Computed values

Task: estimate the r²SCAN result for LiMgGa (Cmcm).
Answer: conventional cell volume 209.2 Å³ and number of atoms in the cell 12

Q: What does SevenNet-l3i5 (machine-learned potential) give for orthorhombic FeBiCl (Pmn2_1, orthorhombic)?
A: The unit cell volume is 130.5 Å³ and the number of formula units Z is 2.

Task: estimate the GFN1-xTB (tight binding) result for Ge3C (P-3m1).
Answer: unit cell volume 148.7 Å³ and number of atoms in the cell 8

Q: What does HSE give for monoclinic BaBiAs (P2_1/m, monoclinic)?
A: The cell volume V is 202.6 Å³ and the number of formula units Z is 2.

Task: estimate the r²SCAN result for monoclinic MnAg2 (C2/m, monoclinic).
Answer: conventional cell volume 202.1 Å³ and number of atoms in the cell 12

Task: estimate the PET-MAD-S 1.6 (machine-learned potential) result for monoclinic Ta3Nb3As3Sb2P (C2, monoclinic).
Answer: volume of the unit cell (Z = 2) 443.1 Å³ and volume per atom 18.46 Å³

Q: What does r²SCAN give for La5Pd2Ga3 (Cmcm)?
A: The unit cell volume is 1055 Å³, the number of atoms in the cell is 40 and the volume per atom is 26.37 Å³.

Q: What does MS2 give for trigonal Tl2LiCrH6 (P-3m1, trigonal)?
A: The unit-cell volume is 130.6 Å³, the number of formula units Z is 1 and the volume per atom is 13.06 Å³.

Task: estimate the GGA-PBEsol result for orthorhombic Li2PdO2 (Immm, orthorhombic).
Answer: unit cell volume 102.7 Å³, number of atoms in the cell 10 and volume per atom 10.27 Å³

Task: estimate the r²SCAN result for orthorhombic Ta2O5 (ditantalum pentoxide) (Pbam, orthorhombic).
Answer: unit cell volume 242.2 Å³ and number of atoms in the cell 14

Task: estimate the r²SCAN result for wolframite-type ferrous tungstate.
Answer: unit cell volume (12 atoms) 131.8 Å³ and volume per atom 10.98 Å³

Task: estimate the r²SCAN result for rock-salt ScN (Fm-3m).
Answer: unit cell volume 91.73 Å³, number of formula units Z 4 and volume per atom 11.47 Å³

Task: estimate the GGA-PBEsol result for rhombohedral Ca3AsPO8 (R3m, rhombohedral).
Answer: unit cell volume (hexagonal axes) 466.9 Å³ and number of atoms in the cell 39

Q: What does r²SCAN give for orthorhombic NbAlB (Cmcm, orthorhombic)?
A: The conventional cell volume is 151.6 Å³, the number of formula units Z is 4 and the volume per atom is 12.63 Å³.

Task: estimate the PBE0 result for rhombohedral Y3IrO6 (R-3, rhombohedral).
Answer: conventional cell volume (hexagonal axes, 60 atoms) 819.0 Å³

Q: What does r²SCAN give for hexagonal Nb6CoSn2 (P-62m, hexagonal)?
A: The unit cell volume is 164.2 Å³ and the number of atoms in the cell is 9.